Simulation summary

We ran G0W0 from r2SCAN (with r2SCAN's spin-orbit coupling added) on CsTl₇(TeO₃)₄ (P1) and found that its calculated Eg^dir (G0W0+SOC) is 3.77 eV and its calculated ΔEg (direct minus fundamental, SOC-corrected G0W0) is 0.02 eV.

When Au2Sc3F15 (P-1) is calculated with r2SCAN, the atomic volume is 18.4 Å3/atom.

When SrAg₂Sn₂ (I4/mmm) is calculated with PBEsol (remark: without LO-TO splitting), the top zone-centre optical mode is 174 cm-1.

We ran r2SCAN+rVV10 on LiPH₃Cl (P2₁/m) and found that its atomic volume is 14.2 Å3/atom.

When MnPt5As (P4/mmm) is calculated with r2SCAN, the calculated VBM–CBM gap is 0.00 eV.

When KAl(CO3)2 (C2/c) is calculated with r2SCAN+rVV10, the ΔEf is -2.12 eV per atom.

We ran PET-OMat-S (machine-learned potential) on MoCSi (I4mm) (+0.8% biaxial strain in the (001) plane) and found that its strain energy per atom is 2.624 meV atom⁻¹ and its average in-plane stress (σxx + σyy)/2 (tensile > 0) is 4.277 GPa.

We ran r2SCAN+rVV10 on LiBe₂F₅ (P2₁) and found that its ε(0) is 3.8.

We ran PBEsol on AlP (I4̄m2) and found that its Voigt–Reuss–Hill shear modulus is 46.00 GPa, its Young's modulus E in the Hill approximation is 117.3 GPa, its max. Γ phonon freq. (computed cell) is 435.1 cm-1, its VRH Poisson's ratio is 0.275, its speed of sound (longitudinal, polycrystalline) is 7.934 km s⁻¹ and its isotropic aggregate VS is 4.420 km s⁻¹.

We ran PBEsol on LaCuSi (P6₃/mmc) and found that its free-carrier plasma energy averaged over all directions is 2.481 eV, its in-plane Drude plasma frequency is 2.861 eV, its intraband plasma frequency ωp (E ∥ c) is 1.446 eV, its product of resistivity and electron mean free path, averaged over directions is 33.70 10⁻¹⁶ Ω m², its ρ0λ within the basal plane is 26.90 10⁻¹⁶ Ω m² and its ρλ along the c-axis is 68.21 10⁻¹⁶ Ω m².

We ran r2SCAN on Li₂Be₃Ge (R3̄m) and found that its crystal density is 2.71 g/cc, its formation energy with respect to competing phases is 214 meV atom⁻¹, its energy of cohesion is 3.06 eV per atom and its Fermi-level density of states is 0.16 per eV per atom.

We ran r2SCAN+rVV10, from the optical spectrum on SnTaSe₂ (P6̄m2) and found that its plasma frequency of the conduction electrons is 4.10 eV.